Simulation summary

| compound | symmetry | method | unit cell volume [Å³] | number of formula units Z |
|---|---|---|---|---|
| Zr2Pt2O | P4/mmm, No. 123 | SevenNet-0 (machine-learned potential) | 76.70 | 1 |